* 2H-VS2: HSE06+D3(BJ) (remark: doubtful: it includes the strain energy of another functional's geometry) energy relative to the 1T phase -104.2 meV/atom